Simulation summary

BaFe2Se3 (#62) by vdW-DF-cx -> volume of the conventional unit cell 546.5 Å³, number of atoms in the cell 24
LiAgPbSe2 (P2/c) by r²SCAN -> volume of the unit cell (10 atoms) 248.1 Å³, volume per atom 24.81 Å³
GeSc2Te4 (#119) by GGA-PBEsol -> unit cell volume (14 atoms) 391.7 Å³, volume per atom 27.98 Å³
GaAl4N5 (#82) by GGA-PBEsol -> unit-cell volume (20 atoms) 213.1 Å³
CoSn (#221) by DFT-LDA -> unit-cell volume 29.21 Å³, number of atoms in the cell 2, volume per atom 14.61 Å³
RhSiSb (#12) by r2SCAN+rVV10 -> cell volume V (60 atoms) 1142 Å³
TiFe2Al (#123) by GGA-PBEsol -> volume of the conventional unit cell 47.57 Å³, number of formula units Z 1
TaPdPt6 (#123) by r²SCAN -> conventional cell volume (8 atoms) 123.0 Å³, volume per atom 15.37 Å³
rutile SnO2 (P42/mnm) by PET-OMat-S+D3(BJ) (machine-learned potential) -> unit cell volume (Z = 2) 74.52 Å³
Mg5Zn2O7 (C2/m) by r²SCAN -> volume of the conventional unit cell 262.6 Å³, number of atoms in the cell 28
LiMnO2 (P21/c) by r2SCAN+U -> volume of the conventional unit cell (16 atoms) 143.2 Å³
AgPd3Au2Sn8 (Pm) by r²SCAN -> volume of the conventional unit cell (Z = 1) 314.4 Å³
CaSn3O4 (#190) by r²SCAN -> volume of the conventional unit cell 275.4 Å³, number of atoms in the cell 16
Rb3Ti3O(PO4)3(P2O7) (Pca21) by GGA-PBE -> unit cell volume 1784 Å³, number of atoms in the cell 124, volume per atom 14.39 Å³
SnV2O7 (#205) by HSE -> unit cell volume 672.0 Å³, number of formula units Z 4
monoclinic BiVO4 (C2/c) by SevenNet-0 (machine-learned potential) -> volume of the unit cell 306.2 Å³, number of atoms in the cell 24, volume per atom 12.76 Å³
CaHfO3 (R-3) by r²SCAN -> unit-cell volume (hexagonal axes, Z = 6) 404.1 Å³
cadmium(II) oxide (#186) by MACE-MPA-0 (machine-learned potential) -> volume of the unit cell 273.2 Å³, number of formula units Z 8
CaFe4O8 (R-3m) by PET-OMat-S (machine-learned potential) -> volume of the unit cell (hexagonal axes) 471.8 Å³, number of atoms in the cell 39
TmNiBN (#129) by r²SCAN -> cell volume 87.20 Å³, number of formula units Z 2
GaBP2 (#156) by GGA-PBEsol -> unit-cell volume (4 atoms) 62.24 Å³, volume per atom 15.56 Å³
MgSiPAs (I212121) by HSE -> unit cell volume 351.5 Å³, number of formula units Z 4
SnPbSi6 (R3m) by PW91 -> cell volume (hexagonal axes) 587.1 Å³, number of formula units Z 3
GaGeSiO6 (#3) by MACE-MPA-0 (machine-learned potential) -> cell volume V 149.9 Å³, number of formula units Z 1, volume per atom 16.65 Å³